According to r2SCAN meta-GGA, Nb4VW5 (space group P4/mmm, #123) has a density of states at the Fermi energy of 0.66 per eV per atom.
According to HSE06 hybrid DFT, the O 1s core level of NbVO4 (space group I41md) has a binding energy relative to the valence band maximum of 527.92 eV.
At the r2SCAN+rVV10 shifted to the HSE06 gap level, PaSe4Tb (space group C2/m, #12) shows a RI at 589 nm (almost normal to the bc plane) of 2.54, a refractive index for 589 nm light polarised parallel to the b-axis of 3.09 and a refractive index at 5° from [001] at a wavelength of 589 nm of 3.11.
According to r2SCAN+rVV10, the HgNa2SiTe4(100) surface (space group I-42m, #121) has a surface energy of 0.28 J/m^2.
At the r2SCAN meta-GGA level, In9Ni4Pr11 (space group Cmmm, #65) shows a per-atom electron population of the occupied Pr(5d) states of 2.3, an occupied Pr 5d band centre relative to EF of -1.83 eV, a per-atom electron population of the occupied Ni(3d) states of 8.9, an occupied Ni 3d band centre relative to EF of -1.77 eV, a per-atom electron population of the occupied In(5s) states of 1.2 and an occupied In 5s band centre relative to EF of -5.59 eV.
At the r2SCAN meta-GGA level, AlCa2Pt3 (space group R-3m, #166) shows an avg. Bader vol. (Ca) of 12.7 Å^3, an avg. Bader vol. (Pt) of 25.9 Å^3 and an avg. Bader vol. (Al) of 7.8 Å^3.
According to HSE06 hybrid DFT, Cd3O8Zn5 (space group Pmc21, #26) has a magnetic moment per atom of 0.00 μ_B/atom.
At the r2SCAN with HSE06 band edges level, a missing Ba atom in 1:2 ordered perovskite Ba3MgO9Ta2 (crystallographic site 2d, x/a = 1/3, y/b = 2/3, z/c = 0.34) (remark: further charges may be stable) shows a (2+/-) charge transition level above the VBM of 0.35 eV, a (2+/-) charge transition level below the CBM of 4.50 eV, a (-/2-) charge transition level above the VBM of 0.88 eV and a (-/2-) charge transition level below the CBM of 3.98 eV.
At the HSE06+SOC level, positive charge carriers (holes) in Au2MgO4Pt (space group P2/m, #10) shows a maximum power factor divided by relaxation time at 900 K with a Seebeck coefficient magnitude of at least 100 μV/K of 26 ×10¹⁰ W/(m K² s).
At the HSE06+D3(BJ) level, C6H6O7 (space group P212121, #19) (external pressure of 1.5 GPa) shows a calculated bandgap of 6.20 eV.
At the DFT (PBEsol) level, PRhRu (space group F-43m, #216) shows a V/N of 13.8 Å³/atom.
At the r2SCAN meta-GGA level, Hg2F5 (space group P-1) shows a hull distance of 14 meV per atom, an E_coh of 2.16 eV/atom, a crystallographic density Dx of 8.43 g/cm³ and a heat of formation with spin-orbit effects included of -1.403 eV/atom.
At the r2SCAN meta-GGA level, AlN2SnZr4 (space group P-6m2, #187) shows a resistivity–mean free path product along the worst axis of 25.9 ×10⁻¹⁶ Ω m².
At the r2SCAN meta-GGA level, scheelite-type MoO4Sr (space group I41/a, #88) shows a percentage change in lattice constant a for a volume change of 1% of 0.29 and a percent c-axis strain at 1% volumetric strain of 0.42.
According to HSE06+SOC, CB electrons in CdN2Si (space group I-42d, #122) has a (S²σ/τ)_max at T = 300 K of 2.4 ×10¹⁰ W/(m K² s), a (S²σ/τ)_max at T = 600 K of 6.5 ×10¹⁰ W/(m K² s) and a (S²σ/τ)_max at T = 900 K of 12 ×10¹⁰ W/(m K² s).
According to r2SCAN meta-GGA, Br2O2U (space group Pnma, #62) has a per-atom electron population of the occupied U(6d) states of 1.8, a barycentre of the filled part of the U 6d band referenced to the valence band edge Ev of -3.44 eV, a per-atom electron population of the occupied U(5f) states of 2.7, a barycentre of the filled part of the U 5f band referenced to the valence band edge Ev of -2.40 eV, a per-atom electron population of the occupied O(2p) states of 4.1 and a barycentre of the filled part of the O 2p band referenced to the valence band edge Ev of -3.52 eV.